First-principles data

CuHfTa [P4/nmm, no. 129] / r²SCAN / ΔHf: -0.07 eV/atom
La3MgN [P4/mmm] / HSE06 (remark: doubtful: it includes the strain energy of another functional's geometry) / ΔHf: -0.60 eV/atom
MnNi [P4/mmm] / LDA / ΔHf: -0.03 eV/atom
C26H26N2S4 [P1, no. 1] / r²SCAN+rVV10 / ΔHf: 0.03 eV/atom
GeO3Pt [P-1, no. 2] / r²SCAN / ΔHf: -1.23 eV/atom
NiRuSi [Pnma, no. 62] / HSE06 (remark: doubtful: it includes the strain energy of another functional's geometry) / ΔHf: -0.59 eV/atom
CLi2MnO7P [P21/m, no. 11] / r²SCAN+U / ΔHf: -2.21 eV/atom
CoPdSi2Zr [F222, no. 22] / HSE06 / ΔHf: -0.74 eV/atom
Ba3MnO9Ti2 [P63mc, no. 186] / r²SCAN+U / ΔHf: -3.13 eV/atom
CrSn3V12 [Pmmm, no. 47] / r²SCAN / ΔHf: -0.07 eV/atom
AuInSr [Pnma, no. 62] / r²SCAN / ΔHf: -0.75 eV/atom
tetragonal erbium disilicide / r²SCAN / ΔHf: -0.54 eV/atom
vanadium ditelluride [Pnnm, no. 58] / r²SCAN+rVV10 / ΔHf: -0.53 eV/atom
Ca2Cu9La [R-3m, no. 166] / r²SCAN / ΔHf: -0.12 eV/atom
MnNi4Pt [F-43m, no. 216] / r²SCAN / ΔHf: -0.14 eV/atom
C3Ti2W2 [C2/m, no. 12] / PBEsol / ΔHf: -0.61 eV/atom